First-principles data

| crystal | space group | method | remark | Fermi-level limit for hole doping measured upward from the top of the valence band [eV] | n-type doping limit below the CBM [eV] |
|---|---|---|---|---|---|
| monoclinic CaGeO5Si | C2/c | r2SCAN with HSE06 band edges | - | 1.33 | 1.17 |
| tetragonal CdHg3S4 | I-42m | r2SCAN+rVV10 with HSE06 band edges | - | -0.08 | -0.78 |
| Mg2C3 | Pnnm | r2SCAN with HSE06 band edges | - | 0.43 | -0.34 |
| monoclinic Be2Se3Zn | Cc | r2SCAN with HSE06 band edges | - | -0.59 | 0.75 |
| rhombohedral Cd4S5Zn | R3m | r2SCAN with HSE06 band edges | - | -0.01 | -0.58 |
| monoclinic Mg3SeTe2 | Cc | r2SCAN+rVV10 with HSE06 band edges | - | 0.31 | -0.30 |
| Ca2Ge | Fm-3m | r2SCAN with HSE06 band edges | - | 0.28 | -1.11 |
| CaV2O6 | C2/m | r2SCAN with HSE06 band edges | only lower bounds | 1.99 | 0.38 |
| Ba2GeAs2 | P21/c | r2SCAN+rVV10 with HSE06 band edges | only lower bounds | -0.59 | -0.36 |